Q: What does r2SCAN with HSE06 band edges give for an Al interstitial in gallium aluminum phosphide GaAlP₂ (space group R3m, #160) (remark: further charges may be stable)?
A: The ZPL (e⁻ capture at q = +3) is 1.26 eV, the relaxation energy for electron capture in charge state +3 is 0.08 eV, the peak emission energy E_em for electron capture at charge +3 (if radiative) is 1.19 eV and the free-to-bound emission linewidth at 300 K (electron capture in charge state +3) is 0.15 eV.

Q: What does r2SCAN with HSE06 band edges give for As vacancy in PtSi3As2 (space group P1) (site 1a at 0.94 0.56 0.59) (remark: further charges may be stable)?
A: The ZPL (h⁺ capture at q = -1) is 0.40 eV, the reorganization energy for hole capture by the q = -1 defect is 0.17 eV, the mean phonon energy ħω for hole capture at q = -1 is 18 meV, the lower bound on the Huang–Rhys factor S for hole capture in charge state -1 is 9.0, the classical hole capture barrier from the configuration coordinate diagram (initial charge -1) is 0.08 eV and the PL peak position for radiative hole capture by the -1 charge state is 0.23 eV.

Task: estimate the r2SCAN with HSE06 band edges result for a La interstitial in tetragonal lanthanum oxyfluoride (space group P4/nmm, #129) (remark: further charges may be stable).
Answer: ZPL (h⁺ capture at q = +2) 3.51 eV, reorganization energy for hole capture by the q = +2 defect 0.73 eV, mean phonon energy ħω for hole capture at q = +2 53 meV, lower bound on the Huang–Rhys factor S for hole capture in charge state +2 13.7, classical hole capture barrier from the configuration coordinate diagram (initial charge +2) 2.64 eV and PL peak position for radiative hole capture by the +2 charge state 2.78 eV

Q: What does r2SCAN+rVV10 with HSE06 band edges give for P vacancy in Sr2CaP2 (space group Ibam)?
A: The ZPL (e⁻ capture at q = +2) is 1.21 eV, the relaxation energy for electron capture in charge state +2 is 0.33 eV, the average phonon energy for electron capture in charge state +2 is 22 meV, the S (Huang–Rhys, lower bound) for e⁻ capture at q = +2 is 14.9, the classical barrier for nonradiative electron capture in the +2 charge state is 0.58 eV and the peak emission energy E_em for electron capture at charge +2 (if radiative) is 0.88 eV.

Q: What does r2SCAN with HSE06 band edges give for a substitutional Si impurity at the As site in magnesium arsenide MgAs₂ (space group I4₁22, #98)?
A: The ZPL (e⁻ capture at q = 0) is 0.84 eV, the relaxation energy for electron capture in charge state 0 is 0.29 eV, the average phonon energy for electron capture in charge state 0 is 28 meV, the S (Huang–Rhys, lower bound) for e⁻ capture at q = 0 is 10.5, the classical barrier for nonradiative electron capture in the 0 charge state is 0.26 eV and the peak emission energy E_em for electron capture at charge 0 (if radiative) is 0.55 eV.

Q: What does r2SCAN with HSE06 band edges give for N on Se's site in HgRh2Se4 (space group Fd-3m)?
A: The ZPL (e⁻ capture at q = 0) is 0.54 eV, the relaxation energy for electron capture in charge state 0 is 0.08 eV, the peak emission energy E_em for electron capture at charge 0 (if radiative) is 0.45 eV and the free-to-bound emission linewidth at 300 K (electron capture in charge state 0) is 0.16 eV.

Task: estimate the HSE06 result for interstitial Pd in MgO (space group Fm-3m).
Answer: ZPL (e⁻ capture at q = +1) 3.59 eV and average phonon energy for electron capture in charge state +1 101 meV

Q: What does r2SCAN+rVV10 with HSE06 band edges give for a substitutional La impurity at the Sr site in rubidium strontium thorium sulfide Rb₂SrThS₄ (space group P2/m, #10) (remark: further charges may be stable)?
A: The ZPL (h⁺ capture at q = 0) is 2.89 eV, the reorganization energy for hole capture by the q = 0 defect is 0.38 eV, the mean phonon energy ħω for hole capture at q = 0 is 28 meV, the lower bound on the Huang–Rhys factor S for hole capture in charge state 0 is 13.7, the classical hole capture barrier from the configuration coordinate diagram (initial charge 0) is 4.11 eV and the PL peak position for radiative hole capture by the 0 charge state is 2.51 eV.

Q: What does r2SCAN with HSE06 band edges give for F on O's site in Ga2Al2As2O9 (space group Pbam) (site 2c at 0 0.5 0)?
A: The ZPL (h⁺ capture at q = -1) is 3.49 eV, the reorganization energy for hole capture by the q = -1 defect is 2.11 eV, the PL peak position for radiative hole capture by the -1 charge state is 1.38 eV and the spectral width of the emission at T = 300 K (h⁺ capture, initial q = -1) is 0.82 eV.

Q: What does r2SCAN+rVV10 with HSE06 band edges give for a substitutional O impurity at the F site in BaSb₂F₁₂ (barium hexafluoroantimonate) (space group P1̄, #2) (Wyckoff position 2i (0.13, 0.46, 0.85)) (remark: further charges may be stable)?
A: The ZPL (h⁺ capture at q = -1) is 4.26 eV, the reorganization energy for hole capture by the q = -1 defect is 1.71 eV, the mean phonon energy ħω for hole capture at q = -1 is 43 meV, the lower bound on the Huang–Rhys factor S for hole capture in charge state -1 is 39.4 and the PL peak position for radiative hole capture by the -1 charge state is 2.55 eV.

Task: estimate the r2SCAN+rVV10 with HSE06 band edges result for antisite Sb on the Al sublattice in Al₂SbAs (space group P4̄m2, #115).
Answer: ZPL (h⁺ capture at q = 0) 0.89 eV, reorganization energy for hole capture by the q = 0 defect 0.18 eV, mean phonon energy ħω for hole capture at q = 0 25 meV, lower bound on the Huang–Rhys factor S for hole capture in charge state 0 7.1, classical hole capture barrier from the configuration coordinate diagram (initial charge 0) 0.72 eV and PL peak position for radiative hole capture by the 0 charge state 0.71 eV

Q: What does r2SCAN with HSE06 band edges give for Ni on Ti's site in tetragonal SrTiO3 (space group I4/mcm) (remark: further charges may be stable; By its imaginary polar vibration the perfect crystal would distort at 0 K, and these numbers are for the undistorted form)?
A: The ZPL (e⁻ capture at q = 0) is 1.90 eV, the relaxation energy for electron capture in charge state 0 is 0.94 eV, the average phonon energy for electron capture in charge state 0 is 78 meV, the S (Huang–Rhys, lower bound) for e⁻ capture at q = 0 is 12.1 and the peak emission energy E_em for electron capture at charge 0 (if radiative) is 0.96 eV.

Q: What does HSE06 give for interstitial H in scheelite-type CaMoO4 (space group I41/a)?
A: The ZPL (h⁺ capture at q = 0) is 3.71 eV, the reorganization energy for hole capture by the q = 0 defect is 1.07 eV, the mean phonon energy ħω for hole capture at q = 0 is 80 meV, the lower bound on the Huang–Rhys factor S for hole capture in charge state 0 is 13.4, the classical hole capture barrier from the configuration coordinate diagram (initial charge 0) is 1.62 eV and the PL peak position for radiative hole capture by the 0 charge state is 2.64 eV.

Q: What does r2SCAN with HSE06 band edges give for Dy on La's site in La2SiO5 (space group P21/c) (site 4e at 0.01 0.12 0.23) (remark: further charges may be stable)?
A: The ZPL (e⁻ capture at q = +1) is 5.41 eV, the relaxation energy for electron capture in charge state +1 is 1.22 eV, the average phonon energy for electron capture in charge state +1 is 40 meV, the S (Huang–Rhys, lower bound) for e⁻ capture at q = +1 is 30.5, the classical barrier for nonradiative electron capture in the +1 charge state is 3.58 eV and the peak emission energy E_em for electron capture at charge +1 (if radiative) is 4.18 eV.

Q: What does r2SCAN+rVV10 with HSE06 band edges give for antisite In on the Cu sublattice in CuInGeSe₄ (space group I4̄, #82) (remark: further charges may be stable)?
A: The ZPL (h⁺ capture at q = 0) is 1.00 eV, the reorganization energy for hole capture by the q = 0 defect is 0.43 eV, the mean phonon energy ħω for hole capture at q = 0 is 14 meV, the lower bound on the Huang–Rhys factor S for hole capture in charge state 0 is 30.4, the classical hole capture barrier from the configuration coordinate diagram (initial charge 0) is 0.19 eV and the PL peak position for radiative hole capture by the 0 charge state is 0.57 eV.

Task: estimate the r2SCAN with HSE06 band edges result for a substitutional F impurity at the O site in alpha-zinc metaphosphate (8f site at (0.15, 0.26, 0.19)).
Answer: ZPL (h⁺ capture at q = -1) 4.35 eV, reorganization energy for hole capture by the q = -1 defect 1.96 eV, mean phonon energy ħω for hole capture at q = -1 62 meV, lower bound on the Huang–Rhys factor S for hole capture in charge state -1 31.9, classical hole capture barrier from the configuration coordinate diagram (initial charge -1) 0.72 eV and PL peak position for radiative hole capture by the -1 charge state 2.38 eV